1. Li<sub>2</sub>MgO<sub>4</sub>Pu (space group I-4m2): r2SCAN+U mean Bader basin volume (Li) 3.3 Å³, mean Bader basin volume (Mg) 4.8 Å³, mean Bader basin volume (Pu) 15.5 Å³, mean Bader basin volume (O) 15.3 Å³
2. K<sub>3</sub>NpO<sub>9</sub>U<sub>2</sub> (space group P-3m1): r2SCAN+U mean Bader basin volume (K) 18.4 Å³, mean Bader basin volume (U) 15.3 Å³, mean Bader basin volume (Np) 15.0 Å³, mean Bader basin volume (O) 15.3 Å³
3. Ir<sub>2</sub>Ti<sub>3</sub>Zn (space group P4/mmm): DFT-r2SCAN mean Bader basin volume (Ti) 9.7 Å³, mean Bader basin volume (Ir) 21.8 Å³, mean Bader basin volume (Zn) 17.3 Å³
4. Pd<sub>8</sub>Zr (space group I4/mmm): DFT-r2SCAN mean Bader basin volume (Zr) 12.0 Å³, mean Bader basin volume (Pd) 15.8 Å³